{"compound": "MgNi4O8", "space_group": "R-3m", "method": "harmonic phonons in HSE06 (as a correction to r²SCAN's, with PBEsol+U's Born charges)", "root-mean-square displacement of O along one axis at 298 K by HSE06 [Å]": 0.068, "mean frequency of O's phonons by HSE06 [cm⁻¹]": 523}